DFT results

Q: What does r²SCAN+rVV10 give for orthorhombic CuTe(001) grown on hexagonal BN(0001) (remark: this method failed a lab check: work of separation)?
A: The work of separation is 0.315 J/m².

Q: What does r²SCAN+rVV10 give for orthorhombic NdRhO3(100) grown on monoclinic BiVO4(010)?
A: The work of separation is 1.62 J/m², the shortest distance across is 2.05 Å and the interface dipole is -1.05 eV.

Q: What does r²SCAN+rVV10 give for P42/mnm CoF2(100) on F-43m BeSe(110)?
A: The work of separation is 1.13 J/m², the shortest distance across is 1.53 Å and the interface dipole is -0.94 eV.

Task: estimate the r²SCAN+rVV10 result for F-43m CdTe(110) on Fm-3m Na2Se(110).
Answer: work of separation 0.756 J/m², shortest distance across 2.72 Å and interface dipole 1.38 eV

Q: What does r²SCAN+rVV10 give for hexagonal MoS2(0001) grown on high-temperature BaGeO3(001)?
A: The work of separation is 0.342 J/m², the shortest distance across is 3.01 Å and the interface dipole is 0.460 eV.

Task: estimate the r²SCAN+rVV10 result for Im-3m Mo(100) on I41/amd HfSiO4(110), fit 3 (remark: this method failed a lab check: work of separation).
Answer: work of separation 1.58 J/m²

Q: What does r²SCAN+rVV10 give for cubic SrF2(111) grown on rhombohedral RbHoO2(0001)?
A: The work of separation is 0.154 J/m², the shortest distance across is 3.10 Å and the interface dipole is 0.194 eV.

Task: estimate the r²SCAN+rVV10 result for Ni(111) on HfO2(111) (baddeleyite structure) (remark: this method failed a lab check: a work of adhesion's change between two substrates).
Answer: work of separation 1.51 J/m², work of adhesion (at most twice the metal's surface energy) 1.51 J/m² and contact angle 113 degrees